Ge2 Ni2 Pd1 in Pm
functional: PET-OMat-S (machine-learned potential)
unit-cell volume (10 atoms): 137.6 Å³
volume per atom: 13.76 Å³

Si6 Ta2 Zr1 in C222
functional: PET-OMat-S (machine-learned potential)
cell volume V (18 atoms): 275.5 Å³

Ag71 Al8 Ir1 in P4/m
functional: DFT-r2SCAN
unit cell volume: 1361 Å³
number of atoms in the cell: 80

Hf2Zr2Se7Te in Pm
functional: MACE-MPA-0+D3(BJ) (machine-learned potential)
conventional cell volume (12 atoms): 299.8 Å³